Compound	Symmetry	Theory	Result
La2FeC	Immm	r²SCAN	magnetic moment 0.00 μB per formula unit
TiLi2Cl6	R-3, No. 148	r²SCAN+rVV10	total spin moment 0.00 μB/formula unit
PtNi2Sc	P4/mmm, No. 123	r²SCAN	magnetic moment per formula unit 0.66 μB
WVB2	Amm2, No. 38	r²SCAN	net moment per formula unit 0.00 μB